First-principles data

Q: What does a learned potential give for melt-quenched amorphous Al–Sc–Ti–Si–O (23 at.% Al, 10.5 at.% Sc, 3.5 at.% Ti, 1.9 at.% Si and 61.1 at.% O)?
A: The specific mass is 3.223 g cm⁻³, the atomic density is 84.704 atoms/nm³ and the mean cation co-ordination number is 4.919.